compound; symmetry; theory; result
LaY₂ScSb₄; P2/m; r2SCAN+rVV10; "interband ε2 (3 eV) 12; interband ε2 (5 eV) 9.5"
CaLa₆Mg; C2/m; r2SCAN; resistivity times mean free path along worst axis 31.9 ×10⁻¹⁶ Ω m²